Computed values

We ran DFT (r2SCAN) on orthorhombic CuIrLa2Sn4 (space group Amm2, No. 38) and found that its electrons per atom (filled shells, La 5d) is 2.1, its band centre from the Fermi level (filled shells, La 5d) is -2.24 eV, its electrons per atom (filled shells, La 4f) is 0.2, its band centre from the Fermi level (filled shells, La 4f) is -1.49 eV, its electrons per atom (filled shells, Ir 5d) is 8.2 and its band centre from the Fermi level (filled shells, Ir 5d) is -2.62 eV.
We ran r2SCAN+rVV10 on Rh(001)/N-terminated δ-MoN-structured MoN(11−20) and found that its work of separation is 3.03 J/m², its work of adhesion (at most twice the metal's surface energy) is 3.03 J/m², its contact angle is 91 degrees and its spacing is 0.80 Å.
When monoclinic GaRu4Y4 (space group C2/m, No. 12) is calculated with DFT (r2SCAN), the formation energy is -0.42 eV per atom.
We ran DFT (r2SCAN) on tetragonal FeMoSr (space group P4/nmm, No. 129) and found that its formation energy is 0.46 eV per atom.
When triclinic C12H22N6O10 (space group P-1, No. 2) is calculated with r2SCAN+rVV10, the elastic constant (C11) is 33.8 GPa, the elastic constant (C12) is 12.6 GPa, the elastic constant (C13) is 11.2 GPa, the elastic constant (C22) is 25.3 GPa, the elastic constant (C23) is 8.1 GPa and the elastic constant (C33) is 18.0 GPa.
When cubic CFe3Mn (space group Pm-3m, No. 221) is calculated with DFT (r2SCAN), the largest atomic moment is 3.79 μB, the magnetisation is 2.35 T, the size of the spin polarisation at Fermi level is 75 % and the lead of parallel spins over the best other order is 25 meV per magnetic atom.
When triclinic C18H26 (space group P-1, No. 2) is calculated with r2SCAN+rVV10, the mean Bader basin volume (C) is 9.4 Å³ and the mean Bader basin volume (H) is 6.5 Å³.
We ran r2SCAN + SOC on monoclinic AsFePd (space group P2_1/m, No. 11) and found that its orbital moments (spins along b, Pd) is 0.003 μB.